First-principles data

Within PBEsol, CaZr2Pd2 in I4/mmm is found to have a bulk modulus of 94 GPa. Hf1 Mg1 Pd1 in P4/nmm, tetragonal was studied in r²SCAN, where its bulk modulus equals 92 GPa. GaBr2 in Pnna was studied in r²SCAN+rVV10, where its bulk modulus equals 14 GPa. B6 Nb1 Ta4 in Cmmm, orthorhombic was studied in r²SCAN, where its bulk modulus equals 301 GPa.